crystal  symmetry  case  theory  remark  result
C12H16CoN6O2S2  P-1, no. 2  -  r2SCAN+rVV10  -  site moments (Co) 2.59 μB
F7 La5 O4  C2, no. 5  -  HSE06  -  calculated band gap 6.45 eV
Br3 Sr1  P-1, no. 2  -  PBEsol  -  lowest optical phonon at the zone centre (negative if imaginary) 48.07 cm⁻¹; mean electronic relative permittivity 4.419; long-wavelength refractive index (mean over directions) 2.102
La2YInO6  P21/c  -  r2SCAN  -  mean longitudinal polar phonon 59 meV
O5 Y2 Zr1  P21/c, no. 14  -  PBE0  -  magnetic moment 0.00 μB per atom
Ba1 Te8 Zr4  R-3m, no. 166  -  r2SCAN+rVV10  -  unscreened plasma energy of free electrons 2.59 eV; least unscreened plasma energy over polarisations 0.63 eV; lowest plasmon 15.27 eV; sunlight absorbed by an opaque piece 67 %; daylight through a 10 nm film 71 %; width of hyperbolic range 0.39 eV
Nb4AlC3(0001)/LaH2(111) interface  -  -  r2SCAN+rVV10  -  work of separation 2.34 J/m²; shortest distance across 1.99 Å; contact potential 2.09 eV
Cu2HgSiSe2Te2  Aem2  -  PBEsol  -  formation energy -0.14 eV per atom
Cu1 K2 O6 Pt2  C2/m, no. 12  -  r2SCAN+U  -  electrons per atom (filled shells, O 2p) 5.0; band centre from the valence band top (filled shells, O 2p) -3.51 eV
In2 N5 Sc2 Y1  R3m, no. 160  +1.5% uniaxial deformation along [0001], cell otherwise fixed  r2SCAN  -  calculated smallest direct gap 1.496 eV
Ca1 Mn1 O6 Sr3  R-3c, no. 167  -  r2SCAN+U  -  energy above hull 0.0 meV/atom; density 4.95 g/cm³
IrCu3  P4/nmm  -  r2SCAN  -  plasma frequency 5.66 eV; rms Fermi velocity 6.18 ×10⁵ m/s; resistivity times mean free path 11.0 ×10⁻¹⁶ Ω m²; lowest plasma frequency 4.74 eV; highest plasma frequency 6.07 eV; resistivity times mean free path along best axis 9.64 ×10⁻¹⁶ Ω m²
zinc-blende AlAs  -  interstitial Mn (Mn_{i}) diffusion, +2 charge state, unpaired electrons: 5  HSE06  -  migration barrier (in all three dimensions) 0.92 eV
Pd1 Pt2 Sc4 Zn1  R-3m, no. 166  -  r2SCAN  -  interband ε2 (3 eV) 5.3; interband ε2 (5 eV) 13
Ba4AsPCl2  P2/m  -  r2SCAN+rVV10  -  electron effective mass 0.47 electron masses
AgTi5  P-6m2  -  PBEsol  without LO-TO splitting  highest zone-center phonon 257 cm⁻¹